Crystal; Symmetry; Theory; Result
Nb4Sn3PbO12F4; P2/c; r²SCAN+rVV10; "volume of the conventional unit cell 653.8 Å³; number of atoms in the cell 48; volume per atom 13.62 Å³"
Ti2CaSrO6; I-42m; SevenNet-0 (machine-learned potential); volume of the conventional unit cell (20 atoms) 237.6 Å³
ZnCuMg4; I422; N12; "volume of the conventional unit cell (12 atoms) 219.1 Å³; volume per atom 18.26 Å³"
SnAu2Ti; P4/mmm; HSE06; "volume of the conventional unit cell 72.79 Å³; number of formula units Z 1"
InZr4C3; P63/mmc; PBEsol; volume of the conventional unit cell (Z = 2) 245.4 Å³
Sb2Se3 (antimony(III) selenide); Pnma; LDA; volume of the conventional unit cell (20 atoms) 522.8 Å³
zircon-type ScPO4; I41/amd; r²SCANh; "volume of the conventional unit cell 250.1 Å³; number of formula units Z 4"
V2MoMn; Fm-3m; PBEsol; volume of the conventional unit cell (Z = 4) 203.7 Å³
NiTa6Ge2; P-62m; PBEsol; volume of the conventional unit cell (Z = 1) 145.9 Å³
cubic tungsten carbide; -; SCAN; "volume of the conventional unit cell 82.30 Å³; number of atoms in the cell 8; volume per atom 10.29 Å³"
V4NiCoSe8; P-1; r2SCAN; volume of the conventional unit cell (14 atoms) 238.1 Å³
ScNa2O6Cl; R-3; optB88-vdW; "volume of the conventional unit cell (hexagonal axes) 310.2 Å³; number of formula units Z 3"
Sn3La5; P63/mcm; revPBE; "volume of the conventional unit cell 569.0 Å³; number of atoms in the cell 16"
Sr3Ba3AsP2Br3; Cm; PET-MAD-S 1.6 (machine-learned potential); volume of the conventional unit cell (Z = 2) 841.8 Å³
In3La; Pm-3m; r2SCAN; "volume of the conventional unit cell 108.4 Å³; number of atoms in the cell 4; volume per atom 27.09 Å³"
Ga8NP7; P-4m2; PBEsol; "volume of the conventional unit cell 300.8 Å³; number of atoms in the cell 16"
La2PdNiGa4; Amm2; PET-OMat-S (machine-learned potential); "volume of the conventional unit cell 334.1 Å³; number of formula units Z 2"
GaRu2EuAs; I4mm; PBE; volume of the conventional unit cell (Z = 2) 188.1 Å³
MnBaSb2; I4/mmm; PBEsol; "volume of the conventional unit cell 460.0 Å³; number of atoms in the cell 16"
Sb8Te9; R-3m; r²SCAN+rVV10; "volume of the conventional unit cell (hexagonal axes) 1666 Å³; number of formula units Z 3; volume per atom 32.67 Å³"
CoCrErSi2; P4/nmm; PBEsol; volume of the conventional unit cell (Z = 2) 146.5 Å³
VLiAs; P4/nmm; PBEsol; "volume of the conventional unit cell (6 atoms) 90.36 Å³; volume per atom 15.06 Å³"
Nb2BaLiO6; P4/mmm; r2SCAN; volume of the conventional unit cell (10 atoms) 130.1 Å³
C24H20Cd2Cl2N12O2; P-1; r²SCAN+rVV10; "volume of the conventional unit cell 698.1 Å³; number of atoms in the cell 62"
GeSeCl2; Pna21; HSE06; "volume of the conventional unit cell (16 atoms) 596.3 Å³; volume per atom 37.27 Å³"
Li2O (lithia); Pnma; HSE06; "volume of the conventional unit cell 90.51 Å³; number of formula units Z 4; volume per atom 7.543 Å³"
BaLi4N2; I41/amd; PET-OMat-S (machine-learned potential); "volume of the conventional unit cell 425.6 Å³; number of formula units Z 4"
GaB2As2Sb; Imm2; PBEsol; volume of the conventional unit cell (12 atoms) 210.2 Å³
MnO2 (manganese dioxide); R-3m; r²SCAN+U; "volume of the conventional unit cell (hexagonal axes) 99.09 Å³; number of formula units Z 3"
Bi (bismuth); P21/m; r2SCAN; "volume of the conventional unit cell (10 atoms) 360.9 Å³; volume per atom 36.09 Å³"
TlInF2; Amm2; LDA; "volume of the conventional unit cell 152.6 Å³; number of formula units Z 2"
Ni2FeMn; Pmmm; SevenNet-l3i5 (machine-learned potential); volume of the conventional unit cell (4 atoms) 45.05 Å³